Calculated properties

| crystal | space group | method | result |
|---|---|---|---|
| PBr3 | P63 | SevenNet-l3i5+D3(BJ) (machine-learned potential) | unit cell volume 269.6 Å³; number of atoms in the cell 8; volume per atom 33.70 Å³ |
| zinc-blende AgI | - | RPBE | cell volume 319.6 Å³; number of formula units Z 4 |
| Ta₃W₂Ru | P4/mmm | HSE | unit cell volume 98.39 Å³; number of atoms in the cell 6; volume per atom 16.40 Å³ |
| Cu₂CdGeS₂Se₂ | C2 | HSE | volume of the unit cell 347.5 Å³; number of atoms in the cell 16; volume per atom 21.72 Å³ |
| NaTe | C2/m | GGA-PBEsol | unit cell volume (8 atoms) 238.5 Å³ |
| Be₂Mg₃Se₂Te₃ | R3m | HSE | cell volume V (hexagonal axes) 785.9 Å³; number of formula units Z 3; volume per atom 26.20 Å³ |
| RhAl₃S₆ | R-3 | vdW-DF2 | unit cell volume (hexagonal axes, 30 atoms) 570.2 Å³ |
| TaWSe | P4/nmm | r²SCAN | conventional cell volume 113.5 Å³; number of atoms in the cell 6; volume per atom 18.92 Å³ |
| θ-Al₂O₃ | C2/m | PW91 | volume of the conventional unit cell (Z = 4) 193.1 Å³; volume per atom 9.653 Å³ |
| Kr | P6₃/mmc | r²SCAN+D4 | volume of the conventional unit cell (2 atoms) 93.55 Å³ |
| SrZn2Sn2 | P21/m | r²SCAN | cell volume 243.0 Å³; number of atoms in the cell 10 |
| K₅ClI₄ | Immm | GGA-PBEsol | unit-cell volume (20 atoms) 808.8 Å³ |